band alignment (HSE06, as a correction to r2SCAN+rVV10) gives the (010) monoclinic W$_{2}$TlCs$_{3}$S$_{8}$ surface [Pc] (against: water) a HER driving force of conduction-band electrons at pH 7 from HSE06 of 0.82 eV, a band-edge overpotential for oxygen evolution χ(O₂) at pH 7 (HSE06) of 0.84 eV and a limiting margin by which the HSE06 band edges straddle the water redox potentials at pH 7 of 0.82 eV.